First-principles data

Within r²SCAN, monoclinic FeOSe in P21/c is found to have an O–Se nearest-neighbor distance of 1.93 Å and a Fe–O nearest-neighbor distance of 2.10 Å.
Within r²SCAN, monoclinic CuAg2Zn4 in C2/m is found to have a Cu–Zn nearest-neighbor distance of 2.53 Å and a Cu–Ag nearest-neighbor distance of 2.68 Å.
Within r²SCAN, SrRh2GeAs in I4mm is found to have a Rh–Ge nearest-neighbor distance of 2.44 Å, a Rh–As nearest-neighbor distance of 2.47 Å and a Sr–As nearest-neighbor distance of 3.27 Å.
Within r²SCAN, PmSmO2Cl2 in P4mm is found to have a Sm–O nearest-neighbor distance of 2.31 Å, a Pm–O nearest-neighbor distance of 2.32 Å, a Pm–Cl nearest-neighbor distance of 3.08 Å and a Sm–Cl nearest-neighbor distance of 3.08 Å.
Within r2SCAN+U, orthorhombic NaNpO2(CO3) in Pmn21 is found to have a C–O nearest-neighbor distance of 1.27 Å, a Np–O nearest-neighbor distance of 1.82 Å and a Na–O nearest-neighbor distance of 2.35 Å.
Within r²SCAN, Li4PdIrO6 in C2 is found to have an Ir–O nearest-neighbor distance of 1.99 Å, a Pd–O nearest-neighbor distance of 2.02 Å and a Li–O nearest-neighbor distance of 2.06 Å.
Within r2SCAN+rVV10, monoclinic C7H12Cl6N6O6 in C2 is found to have a H–O nearest-neighbor distance of 0.97 Å, a H–N nearest-neighbor distance of 1.02 Å, a C–O nearest-neighbor distance of 1.24 Å, a C–N nearest-neighbor distance of 1.31 Å, a shortest C–C distance of 1.57 Å and a C–Cl nearest-neighbor distance of 1.77 Å.
Mg6PdAg2 in P-3m1 was studied in r²SCAN, where its Mg–Pd nearest-neighbor distance equals 2.66 Å and its Mg–Ag nearest-neighbor distance equals 2.79 Å.